DFT results

K$_2$Au$_2$P$_2$Se$_6$ (C2/m); r2SCAN+rVV10; unit cell volume 638.9 Å³; number of atoms in the cell 24; volume per atom 26.62 Å³
AlSiCN (P3m1); PET-MAD-S 1.6 (machine-learned potential); conventional cell volume (Z = 1) 41.61 Å³